Q: What does r²SCAN give for a neutral C vacancy in KCuC2 (P42/mmc) (32-atom cell)?
A: The mean radial shift ⟨Δr⟩ of the defect's first neighbours (negative if inward) is -0.604 Å and the maximum atomic displacement in the host lattice is 0.604 Å.

Task: estimate the HSE result for a neutral S vacancy (site 4 of 6) in CdZn5S6 (Cm) (48-atom cell).
Answer: mean radial shift ⟨Δr⟩ of the defect's first neighbours (negative if inward) -0.190 Å and maximum atomic displacement in the host lattice 0.610 Å

Q: What does r²SCAN give for a neutral Sb-site vacancy (V_{Sb}) (site 5 of 7) in InGa3Al3Sb7 (indium gallium aluminum antimonide) (P1) (supercell of 28 atoms)?
A: The mean radial shift ⟨Δr⟩ of the defect's first neighbours (negative if inward) is -0.312 Å and the maximum atomic displacement in the host lattice is 1.112 Å.

Q: What does r²SCAN give for neutral antisite Pt on the Zn sublattice (Pt_{Zn}) in W-Pt-Zn compound WPt6Zn (P4/mmm) (supercell of 32 atoms)?
A: The mean radial shift ⟨Δr⟩ of the defect's first neighbours (negative if inward) is 0.021 Å and the maximum atomic displacement in the host lattice is 0.031 Å.

Task: estimate the r²SCAN result for a neutral Mo vacancy (site 1 of 3) in TaMo2N3 (P-31m) (36-atom cell).
Answer: mean radial shift ⟨Δr⟩ of the defect's first neighbours (negative if inward) 0.060 Å and maximum atomic displacement in the host lattice 0.104 Å

Q: What does r²SCAN give for a neutral C vacancy (site 3 of 4) in Hf5TiC6 (P4/mmm) (48-atom cell)?
A: The mean radial shift ⟨Δr⟩ of the defect's first neighbours (negative if inward) is 0.105 Å and the maximum atomic displacement in the host lattice is 0.135 Å.

Q: What does r²SCAN give for a neutral Zn-site vacancy (V_{Zn}) in ZnCuY2As2O2 (P-4m2) (supercell of 32 atoms)?
A: The mean radial shift ⟨Δr⟩ of the defect's first neighbours (negative if inward) is -0.101 Å and the maximum atomic displacement in the host lattice is 0.160 Å.

Q: What does r²SCAN give for a neutral Cd-site vacancy (V_{Cd}) (site 4 of 4) in Cd4Mg2SeTe5 (P3m1) (supercell of 48 atoms)?
A: The mean radial shift ⟨Δr⟩ of the defect's first neighbours (negative if inward) is -0.202 Å and the maximum atomic displacement in the host lattice is 0.246 Å.

Q: What does r²SCAN give for a neutral Ga vacancy (site 2 of 4) in Ga4Al4N7P (Cm) (32-atom cell)?
A: The mean radial shift ⟨Δr⟩ of the defect's first neighbours (negative if inward) is 0.185 Å and the maximum atomic displacement in the host lattice is 0.270 Å.

Task: estimate the r²SCAN result for a neutral Co-site vacancy (V_{Co}) (next to 9 Co and 3 Pd) in Co-Pt-Pd compound Co3PtPd (R3m) (supercell of 35 atoms).
Answer: mean radial shift ⟨Δr⟩ of the defect's first neighbours (negative if inward) -0.006 Å and maximum atomic displacement in the host lattice 0.075 Å

Q: What does GGA-PBEsol give for a neutral Fe-site vacancy (V_{Fe}) (3-fold site) in Fe6B2Si (Immm) (supercell of 36 atoms)?
A: The mean radial shift ⟨Δr⟩ of the defect's first neighbours (negative if inward) is -0.042 Å and the maximum atomic displacement in the host lattice is 0.136 Å.

Q: What does r²SCAN give for a neutral Se-on-Ti antisite (site 1 of 2) in Ti4SnC2Se (P-6m2) (32-atom cell)?
A: The mean radial shift ⟨Δr⟩ of the defect's first neighbours (negative if inward) is 0.113 Å and the maximum atomic displacement in the host lattice is 0.120 Å.

Task: estimate the r2SCAN+rVV10 result for a neutral Pb-site vacancy (V_{Pb}) in Pb2SrO2Cl2 (C2/m) (supercell of 28 atoms).
Answer: mean radial shift ⟨Δr⟩ of the defect's first neighbours (negative if inward) 0.481 Å and maximum atomic displacement in the host lattice 0.979 Å

Q: What does r²SCAN give for a neutral Pd-site vacancy (V_{Pd}) (site 1 of 2) in Ba-Pt-Pd compound Ba8Pt2Pd3 (C2/m) (supercell of 26 atoms)?
A: The mean radial shift ⟨Δr⟩ of the defect's first neighbours (negative if inward) is 0.119 Å and the maximum atomic displacement in the host lattice is 0.130 Å.

Task: estimate the r²SCAN result for a neutral Sc-site vacancy (V_{Sc}) (site 2 of 2) in Sc2S (scandium sulfide) (P6_3mc) (supercell of 24 atoms).
Answer: mean radial shift ⟨Δr⟩ of the defect's first neighbours (negative if inward) -0.014 Å and maximum atomic displacement in the host lattice 0.121 Å

Q: What does r²SCAN give for a neutral Ni-on-Co antisite in CoNi3Cu4 (P4mm) (32-atom cell)?
A: The mean radial shift ⟨Δr⟩ of the defect's first neighbours (negative if inward) is -0.002 Å and the maximum atomic displacement in the host lattice is 0.014 Å.